Computed values

* Ag4Au3Ga (Immm): DFT-r2SCAN absorption of a small sphere in water (400 to 700 nm) 35 μm²/μm³, absorption of a small sphere in water (700 to 1350 nm) 1.6 μm²/μm³
* CsP2IO8 (C2/m): DFT-r2SCAN distance to the next valence band 0.69 eV
* La2MgAg4Ga3 (P-4m2): DFT-r2SCAN resistivity times mean free path along worst axis 24.0 ×10⁻¹⁶ Ω m²
* Cs2PbCdF6 (Fm-3m): DFT-r2SCAN nearest neighbours (Cd–F) 2.23 Å, nearest neighbours (Pb–F) 2.42 Å, nearest neighbours (Cs–F) 3.29 Å
* amorphous tungsten-zinc (62 at.% W and 38 at.% Zn): DFT-r2SCAN (remark: a learned potential made the glass; some cells are partly ordered) density 14.9 g/cm³
* Sc4RuPt3 (I4/mmm): DFT-r2SCAN states at the Fermi level 0.42 per eV per atom
* Ge2SiAs3 (C2/m): ensemble Monte Carlo (on r2SCAN's valleys corrected by HSE06) (remark: with couplings borrowed from higher states) fall of the electrons' velocity between the field of its maximum and twice that field 8 %, maximum drift velocity of electrons 0.51 10⁷ cm/s, field at which electrons reach 90% of their maximum velocity 28 kV/cm, electron mobility along the field by Monte Carlo 300 cm²/(V s), mean energy of electrons at 100 kV/cm 0.199 eV, mean velocity of electrons over their first 50 nm at 100 kV/cm 0.63 10⁷ cm/s
* non-crystalline Si17.7Ti8.8La5.7Sr3.2O64.7: r2SCAN+rVV10 (remark: a learned potential made the glass) Cahill-Pohl minimum thermal conductivity at 300 K 0.96 W/(m K), Cahill-Pohl minimum thermal conductivity at high temperature 1.1 W/(m K), longitudinal speed of sound 5.29 km/s, transverse speed of sound 2.89 km/s
* sinoite (disilicon dinitride oxide), Cl dopant on an O site: DFT-HSE06 (remark: further charges may be stable) transition level above valence band (+1/-1) 4.04 eV, transition level below conduction band (+1/-1) 2.55 eV
* Mg6CuZn (I4/mmm): DFT-r2SCAN mean Bader basin volume (Mg) 14.9 Å³, mean Bader basin volume (Cu) 32.3 Å³, mean Bader basin volume (Zn) 33.1 Å³
* CaMnSnO4 (Imma): r2SCAN+U bulk modulus 129 GPa
* Fe2InGe (Fm-3m): SevenNet-0 (machine-learned potential) (remark: not the ground state) energy of formation 0.16 eV/atom
* Ba2TaO4 (I4/mmm), (103) face, O termination above O and Ba: DFT-r2SCAN work function 3.11 eV
* TlCa3I8 (R-3m): r2SCAN+rVV10 interband ε2 (3 eV) 0.97, interband ε2 (5 eV) 3.3
* gunningite (ZnSO4·H2O), (010) face, 2 O termination above 2 H: DFT-r2SCAN surface energy 0.56 J/m2
* MnCo2Pb (Fm-3m), +1.5% uniaxial strain along [001], other dimensions held: DFT-PBEsol (remark: doubtful) spin polarisation near the Fermi level 40.98 %
* Ca2Pt3InGa4 (C222), Zn substituting for Ga (site 1 of 3), 1 in 12: DFT-r2SCAN substitution energy 0.36 eV
* Rb2BiPuTe4 (P2/m): r2SCAN+rVV10 shifted to the HSE06 gap calculated onset above band gap 0.47 eV, onset of direct absorption at 10 per μm 2.69 eV, direct absorption at 589 nm 0.47 per μm, efficiency of an ideal solar cell 0.5 μm thick by direct absorption 14.6 %
* CaF2 (calcium difluoride) (Fm-3m), vacancy-H pair (V_Ca–H_i): DFT-r2SCAN transition level above valence band (0/-1) 0.52 eV
* SmAg2Si2 (I4/mmm), (101) face, Sm termination above Ag: DFT-r2SCAN work function 2.44 eV
* Y3PdAl3Sn2 (P-62m): DFT-r2SCAN states at the Fermi level 0.43 per eV per atom
* zircon-type lutetium vanadate (I41/amd): Boltzmann equation in r2SCAN share of the lattice thermal conductivity that is tunnelling between modes at 300 K by the Boltzmann equation in r2SCAN 5.01 %, ratio of the best direction's lattice thermal conductivity to the worst's at 300 K by the Boltzmann equation in r2SCAN 1.20, lattice thermal conductivity in its worst direction at 300 K by the Boltzmann equation in r2SCAN 6.40 W/(m K), mean width of the phonons, as a share of their frequency, at 300 K by the Boltzmann equation in r2SCAN 2.28 %, mean lattice thermal conductivity at 300 K by the Boltzmann equation in r2SCAN 6.84 W/(m K), mean lattice thermal conductivity in r2SCAN at 300 K in grains of 20 nm 3.29 W/(m K); vs lab value: thermal conductivity 8 W/(m K) (single crystal, along c, undoped, approximate literature average)
* RbNaFe2I8 (P-3): r2SCAN+U+rVV10 Neel temperature 7.9 K, mean field temperature 28 K, Curie Weiss temperature -85 K, magnon bandwidth 5.0 meV, fastest magnon speed 1.8 km/s
* C8H11FeO5 (P21/m): DFT-HSE06 calculated layer band gap 3.69 eV
* AlGaSb2 (001) covered by Nb: DFT-r2SCAN interface energy 0.46 J/m²
* ScAgZnIn (F-43m): DFT-r2SCAN states at the Fermi level per eV per atom of its element (Sc 3d) 0.70, states at the Fermi level per eV per atom of its element (Ag 4d) 0.034, states at the Fermi level per eV per atom of its element (Zn 3d) 0.007, states at the Fermi level per eV per atom of its element (In 5s) 0.017, states at the Fermi level per eV per atom of its element (In 5p) 0.19
* Rb2BrClF8 (Immm): DFT-r2SCAN energy above hull 22 meV/atom, cohesive energy 2.57 eV/atom, density 3.55 g/cm³
* HfTiMnRh (P4mm): MACE-MPA-0 (machine-learned potential) lowest optical phonon at the zone centre (negative if imaginary) 106.8 cm⁻¹
* C18H12N4 (P-1), +3% biaxial strain in the (001) plane, other dimensions held: r2SCAN+rVV10 (remark: doubtful) mean electron mass 1.62 m_e
* IrSiSe (P21/c): DFT-r2SCAN electron Frohlich coupling 0.169, electron polaron binding 7.6 meV, electron polaron mass 0.43 m_e, hole Frohlich coupling 0.177, hole polaron binding 8.0 meV, hole polaron mass 0.45 m_e
* Sr4Ca3Au2 (C2/m): DFT-r2SCAN energy above hull 27 meV/atom, cohesive energy 2.65 eV/atom, density 4.00 g/cm³, formation energy with spin-orbit coupling -0.405 eV/atom
* ecandrewsite (zinc metatitanate), Ce dopant on a Zn site: r2SCAN with HSE06 band edges transition level above valence band (+2/+1) 2.93 eV, transition level below conduction band (+2/+1) 1.84 eV, transition level above valence band (+1/0) 4.56 eV, transition level below conduction band (+1/0) 0.21 eV